Computed values

Ba2Zn5Si (No. 63)
functional: r2SCAN
absorptive part of the interband relative permittivity at 3 eV: 12
absorptive part of the interband relative permittivity at 5 eV: 5.1

La6CoIn (No. 12)
functional: r2SCAN
absorptive part of the interband relative permittivity at 0.5 eV: 102
absorptive part of the interband relative permittivity at 0.75 eV: 67
absorptive part of the interband relative permittivity at 1 eV: 44
absorptive part of the interband relative permittivity at 1.25 eV: 32
absorptive part of the interband relative permittivity at 1.5 eV: 28
absorptive part of the interband relative permittivity at 2 eV: 19

Mg3Co2P2 (No. 63)
functional: r2SCAN
absorptive part of the interband relative permittivity at 0.5 eV: 22
absorptive part of the interband relative permittivity at 0.75 eV: 26
absorptive part of the interband relative permittivity at 1 eV: 21
absorptive part of the interband relative permittivity at 1.25 eV: 15
absorptive part of the interband relative permittivity at 1.5 eV: 17
absorptive part of the interband relative permittivity at 2 eV: 12

YSc5Al6 (Immm)
functional: r2SCAN
absorptive part of the interband relative permittivity at 3 eV: 14
absorptive part of the interband relative permittivity at 5 eV: 5.6

Y3Mg3IrCuAu (No. 174)
functional: r2SCAN
absorptive part of the interband relative permittivity at 3 eV: 9.4
absorptive part of the interband relative permittivity at 5 eV: 4.7

Ti5Mn2Ga (I4/mmm)
functional: r2SCAN
absorptive part of the interband relative permittivity at 0.5 eV: 39
absorptive part of the interband relative permittivity at 0.75 eV: 39
absorptive part of the interband relative permittivity at 1 eV: 30
absorptive part of the interband relative permittivity at 1.25 eV: 31
absorptive part of the interband relative permittivity at 1.5 eV: 35
absorptive part of the interband relative permittivity at 2 eV: 25

CaLaIr4Ga4 (No. 123)
functional: r2SCAN
absorptive part of the interband relative permittivity at 0.5 eV: 26
absorptive part of the interband relative permittivity at 0.75 eV: 18
absorptive part of the interband relative permittivity at 1 eV: 20
absorptive part of the interband relative permittivity at 1.25 eV: 33
absorptive part of the interband relative permittivity at 1.5 eV: 27
absorptive part of the interband relative permittivity at 2 eV: 17

Rh5BeGa4 (P4/mmm)
functional: r2SCAN
absorptive part of the interband relative permittivity at 3 eV: 14
absorptive part of the interband relative permittivity at 5 eV: 4.6